DFT results

With r²SCAN, we obtain for monoclinic AgP2 (space group #14) a volume of the unit cell of 227.2 Å³ and a number of atoms in the cell of 12.
With r²SCAN, we obtain for hexagonal Co7Ge (space group #187) a unit cell volume of 87.92 Å³ and a number of formula units Z of 1.
With r²SCAN, we obtain for trigonal Nb4N3H2 (space group #164) a unit cell volume of 87.39 Å³ and a number of formula units Z of 1.
With r2SCAN+rVV10, we obtain for C5H7ClN2NiO4 (space group Pna21) a cell volume (80 atoms) of 839.2 Å³ and a volume per atom of 10.49 Å³.
Calculations on rhombohedral Rb3BaIO6 (space group #167) with r²SCAN yield a cell volume V (hexagonal axes) of 1318 Å³, a number of atoms in the cell of 66 and a volume per atom of 19.97 Å³.
With LDA, we obtain for hexagonal TaTe2 (space group #194) a cell volume V (Z = 2) of 150.6 Å³.
With r²SCAN, we obtain for Pd5Se2 (space group C2/c) a volume of the unit cell of 459.9 Å³, a number of atoms in the cell of 28 and a volume per atom of 16.43 Å³.
Calculations on GdPt3 (space group Pm-3m) with r²SCAN yield a unit-cell volume (Z = 1) of 69.88 Å³.
With PBEsol, we obtain for CuPt-type In0.5Ga0.5P a conventional cell volume (hexagonal axes, 12 atoms) of 272.1 Å³ and a volume per atom of 22.67 Å³.
With rSCAN, we obtain for Ca2PtAu (space group Amm2) a volume of the conventional unit cell (8 atoms) of 192.3 Å³.
Calculations on monoclinic B4NP2As (space group #6) with PET-OMAD-S (machine-learned potential) yield a volume of the conventional unit cell of 83.88 Å³ and a number of formula units Z of 1.
With HSE06, we obtain for Hf2ZnO (space group Cmcm) a unit cell volume of 241.6 Å³ and a number of atoms in the cell of 16.
With PBEsol, we obtain for rhombohedral AgSn (space group #166) a volume of the unit cell (hexagonal axes, Z = 3) of 126.5 Å³.
Calculations on C12H12CuN2O2S (space group P-1) with r2SCAN+rVV10 yield a volume of the unit cell of 611.4 Å³ and a number of atoms in the cell of 60.
Calculations on cubic YWF6 (space group #225) with r²SCAN yield a volume of the unit cell (32 atoms) of 599.7 Å³.
Calculations on tetragonal Ti2CoNiIr2Ga2 (space group #115) with r²SCAN yield a unit cell volume (8 atoms) of 108.3 Å³.